Computed values

| crystal | functional | theoretical lower sheet's gap [eV] | theoretical upper sheet's gap [eV] |
|---|---|---|---|
| 2D heterostructure CF/GaS | HSE06 with r2SCAN's spin-orbit shift | 3.30 | 4.91 |
| 2D heterostructure PtTeS/HfSSe | HSE06 with r2SCAN's spin-orbit shift | 1.41 | 1.23 |